[DFT (r2SCAN)] HfTaNb₄ [P4/mmm, No. 123]: unit cell volume (Z = 1) = 112.0 Å³
[DFT (PBEsol)] Fe₅CoAu₂N₂ [I4/mmm, No. 139]: cell volume (20 atoms) = 222.3 Å³
[DFT (PBEsol)] FePd₂Pt [Pmmm, No. 47]: unit cell volume = 56.35 Å³, number of atoms in the cell = 4
[PET-MAD-S 1.6 (machine-learned potential)] SrAgCuSi [R3m]: cell volume (hexagonal axes) = 257.2 Å³, number of formula units Z = 3, volume per atom = 21.43 Å³
[DFT (r2SCAN)] nitratine (sodium nitrate): unit cell volume (hexagonal axes, 30 atoms) = 365.4 Å³
[r²SCAN+rVV10] RbAgPu₂Te₄ [Cmcm, No. 63]: cell volume (Z = 4) = 1095 Å³, volume per atom = 34.22 Å³
[GFN1-xTB (tight binding)] γ-silicon nitride [Fd3̄m, No. 227]: cell volume (56 atoms) = 504.9 Å³
[r²SCAN+rVV10] YHgTc2O8 [P-3m1]: unit cell volume = 236.0 Å³, number of atoms in the cell = 12, volume per atom = 19.67 Å³
[DFT (r2SCAN)] marcasite-type ruthenium diphosphide: volume of the unit cell (Z = 2) = 87.48 Å³
[DFT (r2SCAN)] Ac₃CuGa₂O₉ [P3̄m1, No. 164]: unit-cell volume (Z = 1) = 183.3 Å³
[r²SCAN+rVV10] InHf₂N₃ [R3̄m, No. 166]: conventional cell volume (hexagonal axes, Z = 3) = 252.9 Å³
[DFT (r2SCAN)] LiCoF4 [P21/c]: volume of the conventional unit cell = 127.6 Å³, number of formula units Z = 2
[DFT (PBEsol)] InSnBr₃ [Pnma, No. 62]: cell volume V (20 atoms) = 632.0 Å³, volume per atom = 31.60 Å³
[r²SCAN+U] ZnFeO(AsO4) [P212121]: cell volume V = 407.7 Å³, number of atoms in the cell = 32
[DFT (r2SCAN)] Lu₅IrTl₂ [I4/mcm, No. 140]: cell volume (Z = 4) = 808.6 Å³, volume per atom = 25.27 Å³
[r²SCAN+U] MgFeBr₄ [R3̄m, No. 166]: unit cell volume (hexagonal axes) = 495.9 Å³, number of atoms in the cell = 18